Calculated properties

r2SCAN+rVV10 run on tetragonal Bi2Ca2Sr2O in No. 139 finished: square root of the per-axis mean-square displacement (MSD) of Sr at 298 K = 0.103 Å, square root of the per-axis mean-square displacement (MSD) of Ca at 298 K = 0.094 Å, square root of the per-axis mean-square displacement (MSD) of Bi at 298 K = 0.091 Å, square root of the per-axis mean-square displacement (MSD) of O at 298 K = 0.107 Å
PET-OMat-S (machine-learned potential) run on monoclinic Rh3Ir7 in No. 12 finished: volume per atom = 14.4 Å3/atom
r²SCAN run on tetragonal Pt4Y2P3 in No. 119 finished: interband part of Im ε(ω) at a photon energy of 0.5 eV = 17, interband part of Im ε(ω) at a photon energy of 0.75 eV = 15, interband part of Im ε(ω) at a photon energy of 1 eV = 30, interband part of Im ε(ω) at a photon energy of 1.25 eV = 27, interband part of Im ε(ω) at a photon energy of 1.5 eV = 18, interband part of Im ε(ω) at a photon energy of 2 eV = 14
GGA-PBEsol run on Sn2GeSiO8 in Imm2 finished: volume per atom = 10.4 Å3/atom
r²SCAN run on tetragonal AlRu5Ti4 in No. 123, -1.2% uniaxial strain along [100] finished: volume per atom = 14.1 Å3/atom
r²SCAN run on chalcopyrite CuInSe2 in I-42d, Cu and In on each other's sites, charge: 0 finished: formation energy of a pair of neighbouring anti-site defects = 0.78 eV
r²SCAN run on monoclinic AlPr2Ge6 in No. 12 finished: C44 = 54.3 GPa, C55 = 48.7 GPa, C66 = 50.4 GPa, C15 = 2.9 GPa, C25 = -1.0 GPa, C35 = -1.6 GPa
r²SCAN run on MnAl3 in I4/mmm, (111) surface finished: surface energy = 1.12 J/m^2